LiP5 in #33 was studied in r²SCAN, where its largest longitudinal e equals 0.51 C/m², its largest longitudinal d equals 9.1 pC/N, its largest shear d equals 23.9 pC/N, its size of hydrostatic d equals 4.8 pC/N, its largest longitudinal g equals 59.6 mV m/N and its largest clamped film e31f equals 0.71 C/m². Within r²SCAN, CaGe2MnPd in #119 is found to have a log moment slope with log volume of 0.49 and a hydrostatic bulk modulus of 85.5 GPa. Within PET-MAD-S 1.6 (machine-learned potential), Ag2GaO4Tl in #164 is found to have a bulk modulus of 122 GPa. Within r²SCAN, Fe5Ge2 in C2/m is found to have a mean Bader basin volume (Fe) of 11.5 Å³ and a mean Bader basin volume (Ge) of 15.0 Å³. Cs3KTc2O8 in C2/m was studied in HSE06, where its calculated band gap equals 1.56 eV. Within r²SCAN, a random alloy of Mg0.143Zn0.857V2O6 in C2/m is found to have a mixing energy of 0.2 meV/atom, an interaction parameter of 0.013 eV per shared site, a density of 4.26 g/cm³ and a volume above Vegard's law of 0.0 %. Within r2SCAN with HSE06 band edges, S vacancy in Mg2HgCdS4 in I-42m (in the growth that favours it most) (remark: further charges may be stable) is found to have a formation energy with Fermi level at valence band top (charge +2) of -0.34 eV, a formation energy with Fermi level at valence band top (charge +1) of 1.42 eV and a formation energy with Fermi level at valence band top (charge 0) of 2.12 eV. Within r2SCAN+U, Ba2CoF6 in Cmce is found to have a volume of 16.8 Å³/atom. Ba2Cu2La2S4SeTe in #38 was studied in r²SCAN, where its electron effective mass equals 0.73 m_e. double perovskite Ba2NbO6Sc(100) surface in #225 was studied in r2SCAN+rVV10 (remark: from the mean of two faces 2.3 eV apart), where its surface semilocal electron affinity equals 1.85 eV and its surface semilocal ionisation energy equals 5.08 eV. Within r2SCAN+rVV10 shifted to the HSE06 gap, K2Cd(SeCN)4·2H2O in #15 is found to have an onset of direct absorption at 1 per μm of 4.33 eV, a calculated onset above band gap of 0.32 eV, an onset of direct absorption at 10 per μm of 4.49 eV, a direct absorption at 589 nm of 0.00 per μm and an efficiency of an ideal solar cell 0.5 μm thick by direct absorption of 0.0 %. Cu2F6Ga(100) surface in #58 (outermost layer 2 F, subsurface F) was studied in r²SCAN, where its moment within spheres of topmost atoms (Cu) equals 0.44 μB.